1. Nb3CSb in Cmcm: DFT (r2SCAN) worst-axis ρ0λ 23.0 ×10⁻¹⁶ Ω m²
2. lithium barium thorium sulfide Li2Ba2ThS5 in C2/m: r2SCAN + spin-orbit coupling spin-orbit splitting energy Δ0 of the valence band 0.11 eV, spin splitting ΔEVB 0.00 meV, spin-splitting parameter α of the valence band 0.00 eV Å, conduction-band spin splitting Δc 0.00 meV, spin-splitting parameter α of the conduction band 0.00 eV Å
3. intermetallic CaMg9Zn2 in I41/amd: DFT (r2SCAN) electric field gradient (EFG) Vzz at calcium nuclei -0.68 ×10²¹ V/m², electric field gradient asymmetry η at the calcium nucleus 0.00, magnitude of the Ca quadrupole coupling constant 0.670 MHz, highest nuclear quadrupole resonance frequency of calcium 0.144 MHz, electric field gradient (EFG) Vzz at zinc nuclei -2.63 ×10²¹ V/m², electric field gradient asymmetry η at the zinc nucleus 0.93
4. SrTlPS4 in Pnma: r2SCAN+rVV10 second-order elastic constant C11 32.7 GPa, second-order elastic constant C12 15.7 GPa, second-order elastic constant C13 28.5 GPa, second-order elastic constant C22 65.4 GPa, second-order elastic constant C23 15.3 GPa, second-order elastic constant C33 41.1 GPa